Crystal	Space group	Theory	Result
Hf₂RuRh	Fm3̄m, cubic	PET-OMAD-S (machine-learned potential)	volume of the conventional unit cell 267.6 Å³; number of atoms in the cell 16
HfZrN₂	P6̄m2, hexagonal	DFT-r2SCAN	volume of the conventional unit cell 47.34 Å³; number of formula units Z 1
W₃Ag	Pm3̄m, cubic	DFT-r2SCAN	volume of the conventional unit cell (4 atoms) 63.53 Å³; volume per atom 15.88 Å³
Ir₃Rh₂	I4/mmm, tetragonal	DFT-r2SCAN	volume of the conventional unit cell (Z = 2) 140.1 Å³
Li4FeCrO6	P1	r2SCAN+U	volume of the conventional unit cell (12 atoms) 101.8 Å³
LaScTa2O8	Cm	DFT-PBEsol	volume of the conventional unit cell 318.6 Å³; number of formula units Z 2
Au₃CuIn₂	P3m1, trigonal	PET-OMat-S (machine-learned potential)	volume of the conventional unit cell 116.1 Å³; number of atoms in the cell 6
Ca₄P₂ClI	R3̄m, rhombohedral	DFT-PBEsol	volume of the conventional unit cell (hexagonal axes) 638.8 Å³; number of atoms in the cell 24; volume per atom 26.62 Å³
BaMg₁₃	Fm3̄c, cubic	DFT-r2SCAN	volume of the conventional unit cell (Z = 8) 2916 Å³; volume per atom 26.04 Å³
Ba5SrLa2Sn8	I4/mmm	DFT-r2SCAN	volume of the conventional unit cell 1149 Å³; number of formula units Z 2
KRb3Bi8	P-4m2	DFT-PBEsol	volume of the conventional unit cell 429.0 Å³; number of formula units Z 1
YAgPb	P6₃/mmc, hexagonal	r2SCAN+rVV10	volume of the conventional unit cell 146.1 Å³; number of formula units Z 2